Calculated properties

r2SCAN+rVV10 gives orthorhombic Fr$_{2}$Zn$_{3}$S$_{4}$ in Ibam, orthorhombic a mean Bader basin volume V$_{Bader}$ of Fr of 37.5 Å3, a mean Bader basin volume V$_{Bader}$ of Zn of 13.3 Å3 and a mean Bader basin volume V$_{Bader}$ of S of 29.6 Å3.

r²SCAN gives tetragonal SrMg$_{2}$AuSi in I4mm, tetragonal a mean Bader basin volume V$_{Bader}$ of Sr of 19.9 Å3, a mean Bader basin volume V$_{Bader}$ of Mg of 7.5 Å3, a mean Bader basin volume V$_{Bader}$ of Au of 41.7 Å3 and a mean Bader basin volume V$_{Bader}$ of Si of 38.2 Å3.

r2SCAN+rVV10 gives monoclinic IrVSe$_{4}$ in Cm, monoclinic a mean Bader basin volume V$_{Bader}$ of Ir of 16.4 Å3, a mean Bader basin volume V$_{Bader}$ of V of 9.3 Å3 and a mean Bader basin volume V$_{Bader}$ of Se of 24.5 Å3.

r²SCAN gives orthorhombic Sc$_{4}$GaTe in Pnma, orthorhombic a mean Bader basin volume V$_{Bader}$ of Sc of 14.9 Å3, a mean Bader basin volume V$_{Bader}$ of Ga of 35.3 Å3 and a mean Bader basin volume V$_{Bader}$ of Te of 38.8 Å3.

r²SCAN predicts that monoclinic AgRhF$_{6}$ in P2$_{1}$/c, monoclinic has a mean Bader basin volume V$_{Bader}$ of Ag of 16.0 Å3, a mean Bader basin volume V$_{Bader}$ of Rh of 10.3 Å3 and a mean Bader basin volume V$_{Bader}$ of F of 14.0 Å3.

r²SCAN predicts that YZr3Zn4 in R-3m has a mean Bader basin volume V$_{Bader}$ of Y of 15.7 Å3, a mean Bader basin volume V$_{Bader}$ of Zr of 17.8 Å3 and a mean Bader basin volume V$_{Bader}$ of Zn of 21.3 Å3.

r²SCAN predicts that monoclinic ZnVTeO$_{6}$ in C2/c, monoclinic has a mean Bader basin volume V$_{Bader}$ of Zn of 9.4 Å3, a mean Bader basin volume V$_{Bader}$ of V of 6.8 Å3, a mean Bader basin volume V$_{Bader}$ of Te of 8.5 Å3 and a mean Bader basin volume V$_{Bader}$ of O of 12.4 Å3.

r²SCAN predicts that CaNi9Si2 in I41/amd has a mean Bader basin volume V$_{Bader}$ of Ca of 12.1 Å3, a mean Bader basin volume V$_{Bader}$ of Ni of 12.2 Å3 and a mean Bader basin volume V$_{Bader}$ of Si of 11.0 Å3.

r2SCAN+rVV10 gives rhombohedral HgTl$_{2}$Te in R$\bar{3}$m, rhombohedral a mean Bader basin volume V$_{Bader}$ of Hg of 30.6 Å3, a mean Bader basin volume V$_{Bader}$ of Tl of 28.9 Å3 and a mean Bader basin volume V$_{Bader}$ of Te of 39.9 Å3.

r²SCAN predicts that SrGaIrO5 in C2/c has a mean Bader basin volume V$_{Bader}$ of Sr of 16.3 Å3, a mean Bader basin volume V$_{Bader}$ of Ga of 9.0 Å3, a mean Bader basin volume V$_{Bader}$ of Ir of 11.4 Å3 and a mean Bader basin volume V$_{Bader}$ of O of 13.5 Å3.

r²SCAN predicts that monoclinic Li$_{4}$RhIrO$_{6}$ in C2, monoclinic has a mean Bader basin volume V$_{Bader}$ of Li of 2.9 Å3, a mean Bader basin volume V$_{Bader}$ of Rh of 11.1 Å3, a mean Bader basin volume V$_{Bader}$ of Ir of 11.3 Å3 and a mean Bader basin volume V$_{Bader}$ of O of 12.3 Å3.

r2SCAN+rVV10 predicts that Pb2YUS6 in R3 has a mean Bader basin volume V$_{Bader}$ of Pb of 25.8 Å3, a mean Bader basin volume V$_{Bader}$ of Y of 14.6 Å3, a mean Bader basin volume V$_{Bader}$ of U of 18.4 Å3 and a mean Bader basin volume V$_{Bader}$ of S of 30.2 Å3.